{"compound": "non-crystalline Zr₂₈.₈Y₅.₅O₆₅.₈", "method": "r2SCAN+rVV10", "remark": "a learned potential made the glass", "constant-volume specific heat (harmonic approximation, 500 K) [kJ/(kg K)]": 0.538, "constant-volume specific heat (harmonic approximation, 600 K) [kJ/(kg K)]": 0.555}
{"compound": "non-crystalline Sn₂₄.₅Zn₈.₃Hf₃.₂O₆₃.₉", "method": "r2SCAN+rVV10", "remark": "a learned potential made the glass", "constant-volume specific heat (harmonic approximation, 100 K) [kJ/(kg K)]": 0.161, "constant-volume specific heat (harmonic approximation, 150 K) [kJ/(kg K)]": 0.238, "constant-volume specific heat (harmonic approximation, 200 K) [kJ/(kg K)]": 0.298, "constant-volume specific heat (harmonic approximation, 250 K) [kJ/(kg K)]": 0.343, "constant-volume specific heat (harmonic approximation, 300 K) [kJ/(kg K)]": 0.376, "constant-volume specific heat (harmonic approximation, 400 K) [kJ/(kg K)]": 0.418}
{"compound": "non-crystalline Si₂₃.₃P₆.₈K₄.₁O₆₅.₈", "method": "r2SCAN+rVV10", "remark": "a learned potential made the glass", "constant-volume specific heat (harmonic approximation, 100 K) [kJ/(kg K)]": 0.293, "constant-volume specific heat (harmonic approximation, 150 K) [kJ/(kg K)]": 0.433, "constant-volume specific heat (harmonic approximation, 200 K) [kJ/(kg K)]": 0.550, "constant-volume specific heat (harmonic approximation, 250 K) [kJ/(kg K)]": 0.648, "constant-volume specific heat (harmonic approximation, 300 K) [kJ/(kg K)]": 0.730, "constant-volume specific heat (harmonic approximation, 400 K) [kJ/(kg K)]": 0.857}
{"compound": "amorphous Ge25As14Se61", "method": "r2SCAN+rVV10", "remark": "a learned potential made the glass", "constant-volume specific heat (harmonic approximation, 100 K) [kJ/(kg K)]": 0.218, "constant-volume specific heat (harmonic approximation, 150 K) [kJ/(kg K)]": 0.264, "constant-volume specific heat (harmonic approximation, 200 K) [kJ/(kg K)]": 0.287, "constant-volume specific heat (harmonic approximation, 250 K) [kJ/(kg K)]": 0.299, "constant-volume specific heat (harmonic approximation, 300 K) [kJ/(kg K)]": 0.306, "constant-volume specific heat (harmonic approximation, 400 K) [kJ/(kg K)]": 0.314}
{"compound": "non-crystalline Ta₁₈.₇Y₁₁.₉Hf₁.₆O₆₇.₈", "method": "r2SCAN+rVV10", "remark": "a learned potential made the glass", "constant-volume specific heat (harmonic approximation, 500 K) [kJ/(kg K)]": 0.381, "constant-volume specific heat (harmonic approximation, 600 K) [kJ/(kg K)]": 0.394}
{"compound": "non-crystalline (Si₀.₉₃Zr₀.₀₇)O₂", "method": "r2SCAN+rVV10", "remark": "a learned potential made the glass", "constant-volume specific heat (harmonic approximation, 100 K) [kJ/(kg K)]": 0.250, "constant-volume specific heat (harmonic approximation, 150 K) [kJ/(kg K)]": 0.391, "constant-volume specific heat (harmonic approximation, 200 K) [kJ/(kg K)]": 0.510, "constant-volume specific heat (harmonic approximation, 250 K) [kJ/(kg K)]": 0.611, "constant-volume specific heat (harmonic approximation, 300 K) [kJ/(kg K)]": 0.695, "constant-volume specific heat (harmonic approximation, 400 K) [kJ/(kg K)]": 0.824}
{"compound": "non-crystalline Si₂₄Al₁₄.₁O₄₇N₁₄.₈", "method": "r2SCAN+rVV10", "remark": "a learned potential made the glass", "constant-volume specific heat (harmonic approximation, 500 K) [kJ/(kg K)]": 0.982, "constant-volume specific heat (harmonic approximation, 600 K) [kJ/(kg K)]": 1.05}
{"compound": "non-crystalline SiB₁.₉₀₉N₁.₆₃₆ (2.821 g/cm3)", "method": "r2SCAN+rVV10", "remark": "a learned potential made the glass", "constant-volume specific heat (harmonic approximation, 100 K) [kJ/(kg K)]": 0.181, "constant-volume specific heat (harmonic approximation, 150 K) [kJ/(kg K)]": 0.356, "constant-volume specific heat (harmonic approximation, 200 K) [kJ/(kg K)]": 0.527, "constant-volume specific heat (harmonic approximation, 250 K) [kJ/(kg K)]": 0.681, "constant-volume specific heat (harmonic approximation, 300 K) [kJ/(kg K)]": 0.814, "constant-volume specific heat (harmonic approximation, 400 K) [kJ/(kg K)]": 1.02}